First-principles data

According to r2SCAN+rVV10, OsRh3In4 [Im-3m] has a conventional cell volume of 260.5 Å³, a number of formula units Z of 2 and a volume per atom of 16.28 Å³. At the GGA-PBE level, Mg2FeTiO6 [R3] shows a unit cell volume (hexagonal axes, 30 atoms) of 303.6 Å³. At the r2SCAN+rVV10 level, C16H9NO2S [P-1] shows a unit cell volume (58 atoms) of 612.5 Å³ and a volume per atom of 10.56 Å³. At the r²SCAN level, AgGa5 [P4/mmm] shows a unit cell volume (6 atoms) of 104.9 Å³. According to EAM (force field), Ti7Ni3 [P63mc] has a unit cell volume of 320.7 Å³, a number of formula units Z of 2 and a volume per atom of 16.04 Å³. According to r²SCAN, KMgP [P4/nmm] has a unit cell volume of 149.6 Å³ and a number of atoms in the cell of 6. At the BEEF-vdW level, SrNi2O3 [Cmmm] shows a unit-cell volume of 162.5 Å³, a number of formula units Z of 2 and a volume per atom of 13.54 Å³. According to r²SCAN, LaScCo4B4 [P4/mmm] has a unit-cell volume (10 atoms) of 116.1 Å³. At the r²SCAN level, Cs2KInI6 [Fm-3m] shows a volume of the unit cell (40 atoms) of 1952 Å³ and a volume per atom of 48.81 Å³. According to r²SCAN, β-aluminum titanate [Cmcm] has a unit cell volume of 324.9 Å³ and a number of formula units Z of 4. At the SevenNet-l3i5+D3(BJ) (machine-learned potential) level, rock-salt SrSe [Fm-3m] shows a unit-cell volume of 240.5 Å³, a number of atoms in the cell of 8 and a volume per atom of 30.07 Å³. According to HSEsol, AgSc23Te12S24 [Pmm2] has a volume of the conventional unit cell of 1462 Å³ and a number of formula units Z of 1. At the GGA-PBEsol level, Ta3HfC4 [Pmmm] shows a unit-cell volume of 89.70 Å³ and a number of formula units Z of 1. At the GGA-PBEsol level, InGa5N6 [P3m1] shows a cell volume of 144.2 Å³ and a number of atoms in the cell of 12. According to r2SCAN+rVV10, Na3AlS3 [P21/c] has a unit-cell volume of 607.0 Å³ and a number of formula units Z of 4. According to MACE-MPA-0 (machine-learned potential), TiNiAl2 [P4/mmm] has a conventional cell volume (4 atoms) of 55.98 Å³.